First-principles data

Crystal; Symmetry; Theory; ΔHf [eV atom⁻¹]
Li2AgReCl8; P2/m; r2SCAN+rVV10; -1.23
thiogallate-type CdAl2Se4; -; PBEsol; -0.78
MoOs3; Pmm2; r2SCAN; -0.01
BaCrF6; C2/m; r2SCAN+U; -3.35
MgY2O4; Cmcm; PBEsol; -3.16
MgV2Se4; C2/m; SevenNet-l3i5 (machine-learned potential); -0.85
BaV10O15; Cmce; r2SCAN+U; -2.56
YAB (YAl3(BO3)4); R32; optB86b-vdW; -3.01
Cd3PCl3; P-3m1; r2SCAN+rVV10; -0.97
ordered ScCo2Sn0.5Ge0.5; P4/nmm; r2SCAN; -0.38
RbCo2Cl6; C2/c; r2SCAN+U+rVV10; -1.10
CdPo; F-43m; r2SCAN+rVV10+SOC; -0.21
RbAc2NpO6(O2); P2/m; r2SCAN; -2.80
CdInGaGeN4; P1; r2SCAN; -0.20
Sr2MnS3; Pnma; r2SCAN; -2.00
Co2MnO5(OH); Pmn21; r2SCAN+rVV10; -1.45